Simulation summary

## Na2AcScTe4 in P2/m
r²SCAN+rVV10 results
3d orbital population per Sc atom (occupied states): 1.6
VBM-referenced center of mass of the occupied Sc 3d partial DOS: -1.76 eV
6d orbital population per Ac atom (occupied states): 2.0
5f orbital population per Ac atom (occupied states): 0.5
VBM-referenced center of mass of the occupied Ac 5f partial DOS: -2.33 eV
5s orbital population per Te atom (occupied states): 1.7

## antimony sulfide (Sb2S3) in P2_1/c, negative charge carriers (e⁻)
r²SCAN+SOC results
max. power factor/τ (T = 300 K): 5.2 ×10¹⁰ W/(m K² s)
max. power factor/τ (T = 600 K): 16 ×10¹⁰ W/(m K² s)
max. power factor/τ (T = 900 K): 27 ×10¹⁰ W/(m K² s)